| Crystal | Space group | Method | Result | expt. |
|---|---|---|---|---|
| ScZn₂Sn | P4/mmm, tetragonal | DFT-r2SCAN | energy above the convex hull 13 meV atom⁻¹; cohesive energy E_c 2.94 eV atom⁻¹; density of states at the Fermi level 0.27 per eV per atom; bare Sommerfeld coefficient 2.56 mJ/(mol K²); theoretical density 6.70 g cm⁻³; SOC-corrected formation energy -0.384 eV atom⁻¹ | - |
| Cs2U3OsO12 | R-3m | DFT-r2SCAN | energy above the convex hull 20 meV atom⁻¹; cohesive energy E_c 6.10 eV atom⁻¹; density of states at the Fermi level 0.51 per eV per atom; bare Sommerfeld coefficient 21.8 mJ/(mol K²); theoretical density 6.92 g cm⁻³; SOC-corrected formation energy -2.808 eV atom⁻¹ | - |
| Ca₂Pd₁₇ | R-3m, rhombohedral | DFT-r2SCAN | energy above the convex hull 33 meV atom⁻¹; cohesive energy E_c 4.10 eV atom⁻¹; density of states at the Fermi level 1.14 per eV per atom; bare Sommerfeld coefficient 51.1 mJ/(mol K²); theoretical density 9.82 g cm⁻³ | - |
| Sc₄MgCu₂Ag | R-3m, rhombohedral | DFT-r2SCAN | energy above the convex hull 59 meV atom⁻¹; cohesive energy E_c 3.72 eV atom⁻¹; density of states at the Fermi level 0.81 per eV per atom; bare Sommerfeld coefficient 15.28 mJ/(mol K²); theoretical density 4.77 g cm⁻³ | - |
| Sn3SbAs4 | Cmmm | DFT-r2SCAN | energy above the convex hull 51 meV atom⁻¹; cohesive energy E_c 2.98 eV atom⁻¹; density of states at the Fermi level 0.37 per eV per atom; bare Sommerfeld coefficient 7.04 mJ/(mol K²); theoretical density 6.73 g cm⁻³; SOC-corrected formation energy -0.003 eV atom⁻¹ | - |
| Hf2Se3 | C2/m | DFT-r2SCAN | energy above the convex hull 37 meV atom⁻¹; cohesive energy E_c 5.49 eV atom⁻¹; density of states at the Fermi level 0.43 per eV per atom; bare Sommerfeld coefficient 5.05 mJ/(mol K²); theoretical density 8.77 g cm⁻³; SOC-corrected formation energy -1.423 eV atom⁻¹ | - |
| Sc₅Co₂Ir | I4/mcm, tetragonal | DFT-r2SCAN | energy above the convex hull 66 meV atom⁻¹; cohesive energy E_c 5.02 eV atom⁻¹; density of states at the Fermi level 0.64 per eV per atom; bare Sommerfeld coefficient 12.16 mJ/(mol K²); theoretical density 6.03 g cm⁻³; SOC-corrected formation energy -0.430 eV atom⁻¹ | - |
| ScGa₂Si | P4/mmm, tetragonal | DFT-r2SCAN | energy above the convex hull 109 meV atom⁻¹; cohesive energy E_c 3.97 eV atom⁻¹; density of states at the Fermi level 0.34 per eV per atom; bare Sommerfeld coefficient 3.16 mJ/(mol K²); theoretical density 5.31 g cm⁻³ | - |
| Zr2PbC | P63/mmc | DFT-r2SCAN | energy above the convex hull 0.0 meV atom⁻¹; cohesive energy E_c 6.25 eV atom⁻¹; density of states at the Fermi level 0.41 per eV per atom; bare Sommerfeld coefficient 3.88 mJ/(mol K²); theoretical density 8.93 g cm⁻³; SOC-corrected formation energy -0.801 eV atom⁻¹ | density 9.2 g/cm³ (M2AX (211 MAX phase), theoretical density from lattice parameters) |
| Y₂RuIr₃Ga₄ | P-4m2, tetragonal | DFT-r2SCAN | energy above the convex hull 44 meV atom⁻¹; cohesive energy E_c 5.45 eV atom⁻¹; density of states at the Fermi level 0.44 per eV per atom; bare Sommerfeld coefficient 10.4 mJ/(mol K²); theoretical density 10.44 g cm⁻³; SOC-corrected formation energy -0.709 eV atom⁻¹ | - |
| Mg₂CrTi₃S₈ | R-3m, rhombohedral | DFT-r2SCAN | energy above the convex hull 61 meV atom⁻¹; cohesive energy E_c 4.67 eV atom⁻¹; density of states at the Fermi level 0.49 per eV per atom; bare Sommerfeld coefficient 16.1 mJ/(mol K²); theoretical density 3.02 g cm⁻³ | - |
| Y3Mg2Pd3 | P63/mcm | DFT-r2SCAN | energy above the convex hull 19 meV atom⁻¹; cohesive energy E_c 4.24 eV atom⁻¹; density of states at the Fermi level 0.72 per eV per atom; bare Sommerfeld coefficient 13.60 mJ/(mol K²); theoretical density 6.04 g cm⁻³ | - |
| Ti4NiGa3 | Pmm2 | DFT-r2SCAN | energy above the convex hull 96 meV atom⁻¹; cohesive energy E_c 4.43 eV atom⁻¹; density of states at the Fermi level 0.73 per eV per atom; bare Sommerfeld coefficient 13.76 mJ/(mol K²); theoretical density 6.20 g cm⁻³ | - |
| Ba₃Ru₂Sn₇ | Cmmm, orthorhombic | DFT-r2SCAN | energy above the convex hull 118 meV atom⁻¹; cohesive energy E_c 3.89 eV atom⁻¹; density of states at the Fermi level 0.57 per eV per atom; bare Sommerfeld coefficient 16.2 mJ/(mol K²); theoretical density 6.96 g cm⁻³; SOC-corrected formation energy -0.427 eV atom⁻¹ | - |
| V₇Mo | R-3m, rhombohedral | DFT-r2SCAN | energy above the convex hull 16 meV atom⁻¹; cohesive energy E_c 4.83 eV atom⁻¹; density of states at the Fermi level 1.27 per eV per atom; bare Sommerfeld coefficient 23.92 mJ/(mol K²); theoretical density 6.89 g cm⁻³ | - |
| NiPtS4 | C2/m | r2SCAN+rVV10 | energy above the convex hull 78 meV atom⁻¹; cohesive energy E_c 4.26 eV atom⁻¹; density of states at the Fermi level 0.24 per eV per atom; bare Sommerfeld coefficient 3.36 mJ/(mol K²); theoretical density 6.12 g cm⁻³; SOC-corrected formation energy -0.376 eV atom⁻¹ | - |
| Eu₂Zn₂P₃ | C2/m, monoclinic | DFT-r2SCAN | energy above the convex hull 0.0 meV atom⁻¹; cohesive energy E_c 3.50 eV atom⁻¹; density of states at the Fermi level 0.13 per eV per atom; bare Sommerfeld coefficient 2.17 mJ/(mol K²); theoretical density 6.04 g cm⁻³ | - |
| La₂YSn₇ | Cmmm, orthorhombic | DFT-r2SCAN | energy above the convex hull 12 meV atom⁻¹; cohesive energy E_c 4.11 eV atom⁻¹; density of states at the Fermi level 0.39 per eV per atom; bare Sommerfeld coefficient 9.1 mJ/(mol K²); theoretical density 7.04 g cm⁻³; SOC-corrected formation energy -0.631 eV atom⁻¹ | - |
| La₄NTeSe₂ | Cmcm, orthorhombic | r2SCAN+rVV10 | energy above the convex hull 72 meV atom⁻¹; cohesive energy E_c 5.65 eV atom⁻¹; density of states at the Fermi level 0.68 per eV per atom; bare Sommerfeld coefficient 12.80 mJ/(mol K²); theoretical density 6.24 g cm⁻³; SOC-corrected formation energy -1.941 eV atom⁻¹ | - |
| Sc5Mg2Ir2Au | P4/mbm | DFT-r2SCAN | energy above the convex hull 86 meV atom⁻¹; cohesive energy E_c 4.76 eV atom⁻¹; density of states at the Fermi level 0.92 per eV per atom; bare Sommerfeld coefficient 21.7 mJ/(mol K²); theoretical density 6.74 g cm⁻³; SOC-corrected formation energy -0.631 eV atom⁻¹ | - |
| HfRhPdPt | Pmmm, orthorhombic | DFT-r2SCAN | energy above the convex hull 19 meV atom⁻¹; cohesive energy E_c 6.35 eV atom⁻¹; density of states at the Fermi level 0.82 per eV per atom; bare Sommerfeld coefficient 7.76 mJ/(mol K²); theoretical density 15.53 g cm⁻³; SOC-corrected formation energy -0.946 eV atom⁻¹ | - |
| Sc₄Ni₅Zn | P4/mmm, tetragonal | DFT-r2SCAN | energy above the convex hull 65 meV atom⁻¹; cohesive energy E_c 4.51 eV atom⁻¹; density of states at the Fermi level 0.56 per eV per atom; bare Sommerfeld coefficient 13.1 mJ/(mol K²); theoretical density 6.06 g cm⁻³ | - |
| CaMg4Ga | Pmma | DFT-r2SCAN | energy above the convex hull 36 meV atom⁻¹; cohesive energy E_c 2.13 eV atom⁻¹; density of states at the Fermi level 0.35 per eV per atom; bare Sommerfeld coefficient 4.86 mJ/(mol K²); theoretical density 2.36 g cm⁻³ | - |
| Ti₈Ga₄C₃N | P-3m1, trigonal | DFT-r2SCAN | energy above the convex hull 1 meV atom⁻¹; cohesive energy E_c 5.75 eV atom⁻¹; density of states at the Fermi level 0.35 per eV per atom; bare Sommerfeld coefficient 13.3 mJ/(mol K²); theoretical density 5.50 g cm⁻³ | - |
| Ti₃Co₄Al | P4/mmm, tetragonal | DFT-r2SCAN | energy above the convex hull 17 meV atom⁻¹; cohesive energy E_c 5.06 eV atom⁻¹; density of states at the Fermi level 0.38 per eV per atom; bare Sommerfeld coefficient 7.20 mJ/(mol K²); theoretical density 6.56 g cm⁻³ | - |
| Zr2GaSi | P21/m | DFT-r2SCAN | energy above the convex hull 0.0 meV atom⁻¹; cohesive energy E_c 5.61 eV atom⁻¹; density of states at the Fermi level 0.40 per eV per atom; bare Sommerfeld coefficient 3.76 mJ/(mol K²); theoretical density 6.31 g cm⁻³ | - |
| Mn6Si5 | Ibam | DFT-r2SCAN | energy above the convex hull 8 meV atom⁻¹; cohesive energy E_c 4.22 eV atom⁻¹; density of states at the Fermi level 0.31 per eV per atom; bare Sommerfeld coefficient 8.0 mJ/(mol K²); theoretical density 5.76 g cm⁻³ | - |
| Y₃Ni₂Cu | P4/mmm, tetragonal | DFT-r2SCAN | energy above the convex hull 52 meV atom⁻¹; cohesive energy E_c 4.54 eV atom⁻¹; density of states at the Fermi level 0.65 per eV per atom; bare Sommerfeld coefficient 9.18 mJ/(mol K²); theoretical density 6.30 g cm⁻³ | - |
| MgRuGa | I4mm | DFT-r2SCAN | energy above the convex hull 37 meV atom⁻¹; cohesive energy E_c 3.87 eV atom⁻¹; density of states at the Fermi level 0.40 per eV per atom; bare Sommerfeld coefficient 2.85 mJ/(mol K²); theoretical density 7.05 g cm⁻³ | - |
| Sc₂AuSn | P2₁/m, monoclinic | DFT-r2SCAN | energy above the convex hull 51 meV atom⁻¹; cohesive energy E_c 4.45 eV atom⁻¹; density of states at the Fermi level 0.77 per eV per atom; bare Sommerfeld coefficient 7.28 mJ/(mol K²); theoretical density 7.64 g cm⁻³; SOC-corrected formation energy -0.785 eV atom⁻¹ | - |
| V₂Ni₃Pt₄ | C2/m, monoclinic | DFT-r2SCAN | energy above the convex hull 32 meV atom⁻¹; cohesive energy E_c 5.53 eV atom⁻¹; density of states at the Fermi level 0.84 per eV per atom; bare Sommerfeld coefficient 17.82 mJ/(mol K²); theoretical density 14.91 g cm⁻³; SOC-corrected formation energy -0.408 eV atom⁻¹ | - |
| La₃IrGa₃Si₂ | P-62m, hexagonal | DFT-r2SCAN | energy above the convex hull 168 meV atom⁻¹; cohesive energy E_c 4.84 eV atom⁻¹; density of states at the Fermi level 0.27 per eV per atom; bare Sommerfeld coefficient 5.67 mJ/(mol K²); theoretical density 7.34 g cm⁻³; SOC-corrected formation energy -0.755 eV atom⁻¹ | - |